Calculated properties

TlTaSe3 (space group Pnma) by HSE06+D3 => net moment per formula unit 0.00 μB